Simulation summary

compound, symmetry, functional, calculated minimum vertical gap between the valence and conduction bands [eV], calculated band gap in the presence of spin-orbit coupling [eV]
orthorhombic AgCuSbO4, "Imma, No. 74", r2SCAN, 0.71, 0.67